First-principles data

Formula & Symmetry & Functional & Result \\
\hline
Cs$_2$PuTe$_4$Zn$_2$ & C2/m & r2SCAN+rVV10 & unit cell volume (Z = 2) 642.6 Å³; volume per atom 35.70 Å³ \\
F$_3$Lu$_3$SSe$_2$ & R32 & r2SCAN+SOC & volume of the conventional unit cell (hexagonal axes) 454.9 Å³; number of formula units Z 3; volume per atom 16.85 Å³ \\
F$_5$RhTl & C2/c & r²SCAN & cell volume 480.2 Å³; number of atoms in the cell 28 \\
GeSn$_5$Y$_4$ & C2/m & PET-MAD-S 1.6 (machine-learned potential) & volume of the conventional unit cell 528.8 Å³; number of formula units Z 2; volume per atom 26.44 Å³ \\